First-principles data

We ran PBE0 on Fe2MnSi [Fm-3m] and found that its net magnetic moment per formula unit is 0.34 μB.
When Sr6AuAl7O16 [I-42d] is calculated with r2SCAN, the net magnetic moment per formula unit is 0.00 μB.